Computed values

| Compound | Space group | Functional | Remark | Result |
|---|---|---|---|---|
| RuB | P-6m2 | PBEsol | - | unit cell volume 19.84 Å³; number of atoms in the cell 2 |
| Ra4Bi2O | I4mm | r²SCAN+rVV10 | - | unit cell volume 566.6 Å³; number of formula units Z 2 |
| Al4As3P | P-43m | PBE+D3(BJ) | - | unit cell volume (8 atoms) 177.7 Å³ |
| chromium diselenide (CrSe2) | Pa-3 | PBEsol | - | unit cell volume (12 atoms) 213.5 Å³ |
| AcSbTe | Cmce | rev-vdW-DF2 | - | unit cell volume (24 atoms) 809.5 Å³ |
| AZTS (Ag2ZnSnS4) | I-4 | AM05 | - | unit cell volume 360.1 Å³; number of formula units Z 2 |
| CrIn2Tl2Cl6 | C2/m | r²SCAN+U+rVV10 | - | unit cell volume (Z = 2) 665.1 Å³ |
| Fe2LiIO6 | R3 | PBEsol | - | unit cell volume (hexagonal axes) 333.4 Å³; number of formula units Z 3 |
| LiCsSe | P4_2/mmc | HSE06 | - | unit cell volume (6 atoms) 232.8 Å³ |
| TaW3SSe7 | P3m1 | r²SCAN+D3(BJ) | - | unit cell volume (Z = 1) 246.8 Å³; volume per atom 20.56 Å³ |
| TiHfSi | P4/nmm | LDA | - | unit cell volume 98.03 Å³; number of formula units Z 2 |
| HgCs2SbBr6 | Fm-3m | r²SCAN+rVV10 | - | unit cell volume 1466 Å³; number of atoms in the cell 40 |
| zirconium monogermanide (ZrGe) | P6_3/mmc | MACE-MPA-0 (machine-learned potential) | doubtful: it relaxed to a cell whose proportions differ from the given one's by over 8% | unit cell volume 81.94 Å³; number of atoms in the cell 4 |
| MoP | P-6m2 | rev-vdW-DF2 | - | unit cell volume 28.89 Å³; number of atoms in the cell 2 |
| rocksalt tantalum(IV) carbide | - | r2SCAN | - | unit cell volume 88.82 Å³; number of formula units Z 4 |
| Mn2FeReO6 | P1 | r²SCAN+U | - | unit cell volume (Z = 1) 111.9 Å³; volume per atom 11.19 Å³ |